Simulation summary

Compound & System & Method & Remark & Formation energy with Fermi level at valence band top (charge +4) [eV] & Formation energy with Fermi level at valence band top (charge +3) [eV] & Formation energy with Fermi level at valence band top (charge +2) [eV] & Formation energy with Fermi level at valence band top (charge +1) [eV] & Formation energy with Fermi level at valence band top (charge 0) [eV] \\
\hline
6H-SiC & point defect Si_i, at the defect's most favorable μ limit & r²SCAN with HSE06 band edges & further charges may be stable & 2.38 & 4.01 & 4.88 & 7.37 & 9.87 \\